Compound & Theory & Unit cell volume (Z = 1) [Å³] \\
\hline
B2 AgMg & r²SCAN & 35.93 \\